Calculated properties

We ran PBEsol with spin–orbit coupling on HfZr2N3 (P-3m1, trigonal) and found that its resistivity ρ_a at T = 300 K is 12 μΩ-cm and its c-axis resistivity at 300 K is 13 μΩ-cm.